Simulation summary

| compound | symmetry | system | method | remark | result |
|---|---|---|---|---|---|
| MoK2O2S2 | C2/c, #15 | free carriers (electrons) | HSE06 + spin-orbit coupling | - | maximum power factor divided by relaxation time at 300 K 12 ×10¹⁰ W/(m K² s); maximum power factor divided by relaxation time at 600 K 19 ×10¹⁰ W/(m K² s); maximum power factor divided by relaxation time at 900 K 22 ×10¹⁰ W/(m K² s) |
| AgIn2PSe2 | I-4m2 | holes | r2SCAN + spin-orbit coupling | The undoped crystal's own electrons and holes change the coefficient by 10 μV/K or more up to 10¹⁹ per cm³ at 600 K and up to 10¹⁹ at 900 K, and the second set's often at heavier doping and lower temperature too. Those values, of which some even have their sign reversed, hang on the gap, and on giving electrons and holes the same relaxation time. r2SCAN usually makes a gap too narrow. HSE06 gives these bands a gap of 0.81 eV | maximum power factor divided by relaxation time at 300 K 14 ×10¹⁰ W/(m K² s); maximum power factor divided by relaxation time at 600 K 40 ×10¹⁰ W/(m K² s); maximum power factor divided by relaxation time at 900 K 61 ×10¹⁰ W/(m K² s) |
| tin oxide (SnO2) | Pbcn, #60 | free carriers (electrons) | HSE06 + spin-orbit coupling | - | maximum power factor divided by relaxation time at 300 K 2.0 ×10¹⁰ W/(m K² s); maximum power factor divided by relaxation time at 600 K 5.5 ×10¹⁰ W/(m K² s); maximum power factor divided by relaxation time at 900 K 10 ×10¹⁰ W/(m K² s) |
| titanite-type CaGe2O5 | C2/c, #15 | p-type transport | HSE06 + spin-orbit coupling | - | maximum power factor divided by relaxation time at 300 K 16 ×10¹⁰ W/(m K² s); maximum power factor divided by relaxation time at 600 K 25 ×10¹⁰ W/(m K² s); maximum power factor divided by relaxation time at 900 K 27 ×10¹⁰ W/(m K² s) |
| MgZn3Se4 | I-42m | electrons | r2SCAN + spin-orbit coupling | - | maximum power factor divided by relaxation time at 300 K 1.6 ×10¹⁰ W/(m K² s); maximum power factor divided by relaxation time at 600 K 4.3 ×10¹⁰ W/(m K² s); maximum power factor divided by relaxation time at 900 K 7.6 ×10¹⁰ W/(m K² s) |
| potassium lead chromium oxide (K2PbCr2O8) | R-3m, #166 | p-type transport | HSE06 + spin-orbit coupling | The holes are so heavy that they may hop rather than move in bands, which the calculation assumes | maximum power factor divided by relaxation time at 300 K 19 ×10¹⁰ W/(m K² s); maximum power factor divided by relaxation time at 600 K 20 ×10¹⁰ W/(m K² s); maximum power factor divided by relaxation time at 900 K 20 ×10¹⁰ W/(m K² s) |
| GeRuSe | Pmn21 | electrons | r2SCAN + spin-orbit coupling | The undoped crystal's own electrons and holes change the coefficient by 10 μV/K or more up to 10¹⁸ per cm³ at 600 K and up to 10¹⁹ at 900 K, and the second set's often at heavier doping and lower temperature too. Those values hang on the gap, and on giving electrons and holes the same relaxation time. r2SCAN usually makes a gap too narrow. HSE06 gives these bands a gap of 1.10 eV | maximum power factor divided by relaxation time at 300 K 9.6 ×10¹⁰ W/(m K² s); maximum power factor divided by relaxation time at 600 K 27 ×10¹⁰ W/(m K² s); maximum power factor divided by relaxation time at 900 K 53 ×10¹⁰ W/(m K² s) |
| BrCl | Cmcm, #63 | p-type transport | r2SCAN + spin-orbit coupling | - | maximum power factor divided by relaxation time at 300 K 12 ×10¹⁰ W/(m K² s); maximum power factor divided by relaxation time at 600 K 34 ×10¹⁰ W/(m K² s); maximum power factor divided by relaxation time at 900 K 49 ×10¹⁰ W/(m K² s) |
| AlGeSe | R-3m | holes | HSE06 + spin-orbit coupling | - | (S²σ/τ)_max at T = 300 K subject to abs(S) ≥ 100 μV/K 3.9 ×10¹⁰ W/(m K² s); (S²σ/τ)_max at T = 600 K subject to abs(S) ≥ 100 μV/K 12 ×10¹⁰ W/(m K² s) |
| Tm2O2S | P-3m1 | holes | hybrid DFT (HSE06) | - | maximum power factor divided by relaxation time at 300 K 18 ×10¹⁰ W/(m K² s); maximum power factor divided by relaxation time at 600 K 34 ×10¹⁰ W/(m K² s); maximum power factor divided by relaxation time at 900 K 49 ×10¹⁰ W/(m K² s) |
| Y2ZnO4 | C2/m | holes | r2SCAN + spin-orbit coupling | - | maximum power factor divided by relaxation time at 300 K 6.1 ×10¹⁰ W/(m K² s); maximum power factor divided by relaxation time at 600 K 12 ×10¹⁰ W/(m K² s) |
| MoO2F2 | Pmc2_1, #26 | p-type transport | r2SCAN + spin-orbit coupling | - | maximum power factor divided by relaxation time at 300 K 10 ×10¹⁰ W/(m K² s); maximum power factor divided by relaxation time at 600 K 19 ×10¹⁰ W/(m K² s); maximum power factor divided by relaxation time at 900 K 26 ×10¹⁰ W/(m K² s) |
| K3V5O14 | P31m | holes | r2SCAN + spin-orbit coupling | - | maximum power factor divided by relaxation time at 300 K 16 ×10¹⁰ W/(m K² s); maximum power factor divided by relaxation time at 600 K 20 ×10¹⁰ W/(m K² s); maximum power factor divided by relaxation time at 900 K 21 ×10¹⁰ W/(m K² s) |
| K2UO4 | I4/mmm | holes | r2SCAN + spin-orbit coupling | - | maximum power factor divided by relaxation time at 300 K 8.5 ×10¹⁰ W/(m K² s); maximum power factor divided by relaxation time at 600 K 23 ×10¹⁰ W/(m K² s); maximum power factor divided by relaxation time at 900 K 37 ×10¹⁰ W/(m K² s) |
| BaCu2Se2 | I4/mmm | electrons | HSE06 + spin-orbit coupling | - | maximum power factor divided by relaxation time at 300 K 6.7 ×10¹⁰ W/(m K² s); maximum power factor divided by relaxation time at 600 K 15 ×10¹⁰ W/(m K² s); maximum power factor divided by relaxation time at 900 K 24 ×10¹⁰ W/(m K² s) |
| InCl3 | C2/m | holes | r2SCAN + spin-orbit coupling | - | maximum power factor divided by relaxation time at 300 K 16 ×10¹⁰ W/(m K² s); maximum power factor divided by relaxation time at 600 K 24 ×10¹⁰ W/(m K² s); maximum power factor divided by relaxation time at 900 K 25 ×10¹⁰ W/(m K² s) |
| BaTi2O5 | C2 | holes | HSE06 + spin-orbit coupling | - | maximum power factor divided by relaxation time at 300 K 6.1 ×10¹⁰ W/(m K² s); maximum power factor divided by relaxation time at 600 K 9.2 ×10¹⁰ W/(m K² s); maximum power factor divided by relaxation time at 900 K 13 ×10¹⁰ W/(m K² s) |
| strontium calcium hafnium oxide (Sr3CaHf4O12) | Pm, #6 | free carriers (electrons) | r2SCAN + spin-orbit coupling | - | maximum power factor divided by relaxation time at 300 K 7.4 ×10¹⁰ W/(m K² s); maximum power factor divided by relaxation time at 600 K 28 ×10¹⁰ W/(m K² s); maximum power factor divided by relaxation time at 900 K 53 ×10¹⁰ W/(m K² s) |
| Al2Ag2SeS3 | C2, #5 | p-type transport | HSE06 + spin-orbit coupling | - | maximum power factor divided by relaxation time at 300 K 27 ×10¹⁰ W/(m K² s); maximum power factor divided by relaxation time at 600 K 35 ×10¹⁰ W/(m K² s); maximum power factor divided by relaxation time at 900 K 35 ×10¹⁰ W/(m K² s) |
| Cu2MgSiTe3S | Cm | electrons | r2SCAN + spin-orbit coupling | - | (S²σ/τ)_max at T = 300 K subject to abs(S) ≥ 100 μV/K 4.3 ×10¹⁰ W/(m K² s); (S²σ/τ)_max at T = 600 K subject to abs(S) ≥ 100 μV/K 23 ×10¹⁰ W/(m K² s) |
| Na3BeAlSi2O8 | P21212 | electrons | HSE06 + spin-orbit coupling | - | maximum power factor divided by relaxation time at 300 K 2.9 ×10¹⁰ W/(m K² s); maximum power factor divided by relaxation time at 600 K 8.2 ×10¹⁰ W/(m K² s); maximum power factor divided by relaxation time at 900 K 15 ×10¹⁰ W/(m K² s) |
| ZnScF5 | C2/c | holes | r2SCAN + spin-orbit coupling | - | maximum power factor divided by relaxation time at 300 K 11 ×10¹⁰ W/(m K² s); maximum power factor divided by relaxation time at 600 K 15 ×10¹⁰ W/(m K² s); maximum power factor divided by relaxation time at 900 K 15 ×10¹⁰ W/(m K² s) |
| Te2O3F2 | P-1 | holes | r2SCAN + spin-orbit coupling | - | maximum power factor divided by relaxation time at 300 K 21 ×10¹⁰ W/(m K² s); maximum power factor divided by relaxation time at 600 K 32 ×10¹⁰ W/(m K² s); maximum power factor divided by relaxation time at 900 K 33 ×10¹⁰ W/(m K² s) |
| calcite-type ScBO3 | R-3c | holes | r2SCAN + spin-orbit coupling | - | maximum power factor divided by relaxation time at 300 K 34 ×10¹⁰ W/(m K² s); maximum power factor divided by relaxation time at 600 K 49 ×10¹⁰ W/(m K² s); maximum power factor divided by relaxation time at 900 K 53 ×10¹⁰ W/(m K² s) |
| silver gallium aluminum oxide (Ag2GaAlO4) | I-4, #82 | p-type transport | r2SCAN + spin-orbit coupling | The undoped crystal's own electrons and holes change the coefficient by 10 μV/K or more up to 10¹⁸ per cm³ at 600 K and up to 10¹⁹ at 900 K, and the second set's often at heavier doping and lower temperature too. Those values, of which some even have their sign reversed, hang on the gap, and on giving electrons and holes the same relaxation time. r2SCAN usually makes a gap too narrow. HSE06 gives these bands a gap of 1.95 eV | maximum power factor divided by relaxation time at 300 K 25 ×10¹⁰ W/(m K² s); maximum power factor divided by relaxation time at 600 K 30 ×10¹⁰ W/(m K² s); maximum power factor divided by relaxation time at 900 K 28 ×10¹⁰ W/(m K² s) |
| rhombohedral perovskite TiHgO3 | R-3c, #167 | free carriers (electrons) | r2SCAN + spin-orbit coupling | - | (S²σ/τ)_max at T = 300 K subject to abs(S) ≥ 100 μV/K 3.2 ×10¹⁰ W/(m K² s); (S²σ/τ)_max at T = 600 K subject to abs(S) ≥ 100 μV/K 8.3 ×10¹⁰ W/(m K² s) |
| copper mercury aluminum telluride (CuHg2AlTe4) | Pmn2_1, #31 | free carriers (electrons) | r2SCAN + spin-orbit coupling | The undoped crystal's own electrons and holes change the coefficient by 10 μV/K or more up to 10¹⁸ per cm³ at 900 K, and the second set's often at heavier doping and lower temperature too. Those values hang on the gap, and on giving electrons and holes the same relaxation time. r2SCAN usually makes a gap too narrow. HSE06 gives these bands a gap of 0.80 eV | maximum power factor divided by relaxation time at 600 K 17 ×10¹⁰ W/(m K² s); maximum power factor divided by relaxation time at 900 K 29 ×10¹⁰ W/(m K² s) |
| CdGeN2 | I-42d, #122 | free carriers (electrons) | HSE06 + spin-orbit coupling | - | maximum power factor divided by relaxation time at 300 K 1.7 ×10¹⁰ W/(m K² s); maximum power factor divided by relaxation time at 600 K 4.6 ×10¹⁰ W/(m K² s); maximum power factor divided by relaxation time at 900 K 8.4 ×10¹⁰ W/(m K² s) |
| Cs3Mg2Cl7 | I4/mmm | holes | r2SCAN + spin-orbit coupling | The holes are so heavy that they may hop rather than move in bands, which the calculation assumes | maximum power factor divided by relaxation time at 300 K 18 ×10¹⁰ W/(m K² s); maximum power factor divided by relaxation time at 600 K 24 ×10¹⁰ W/(m K² s); maximum power factor divided by relaxation time at 900 K 27 ×10¹⁰ W/(m K² s) |
| Sr6YRh(BO3)6 | R-3 | holes | r2SCAN + spin-orbit coupling | The holes are so heavy that they may hop rather than move in bands, which the calculation assumes | maximum power factor divided by relaxation time at 300 K 1.8 ×10¹⁰ W/(m K² s); maximum power factor divided by relaxation time at 600 K 1.3 ×10¹⁰ W/(m K² s); maximum power factor divided by relaxation time at 900 K 1.1 ×10¹⁰ W/(m K² s) |
| half-Heusler SnPdTi | - | free carriers (electrons) | r2SCAN + spin-orbit coupling | The undoped crystal's own electrons and holes change the coefficient by 10 μV/K or more up to 10¹⁹ per cm³ at 600 K and up to 10²⁰ at 900 K, and the second set's often at heavier doping and lower temperature too. Those values hang on the gap, and on giving electrons and holes the same relaxation time. HSE06 gives these bands a gap of 0.71 eV | maximum power factor divided by relaxation time at 300 K 13 ×10¹⁰ W/(m K² s); maximum power factor divided by relaxation time at 600 K 38 ×10¹⁰ W/(m K² s); maximum power factor divided by relaxation time at 900 K 64 ×10¹⁰ W/(m K² s) |
| HgCdOSe | Pca21 | electrons | r2SCAN + spin-orbit coupling | The undoped crystal's own electrons and holes change the coefficient by 10 μV/K or more up to 10¹⁸ per cm³ at 300 K, up to 10¹⁹ at 600 K and up to 10¹⁹ at 900 K, and the second set's often at heavier doping and lower temperature too. Those values hang on the overlap, and on giving electrons and holes the same relaxation time. r2SCAN can close a real gap. HSE06 gives these bands a gap of 0.16 eV | maximum power factor divided by relaxation time at 300 K 0.63 ×10¹⁰ W/(m K² s); maximum power factor divided by relaxation time at 600 K 2.2 ×10¹⁰ W/(m K² s); maximum power factor divided by relaxation time at 900 K 4.5 ×10¹⁰ W/(m K² s) |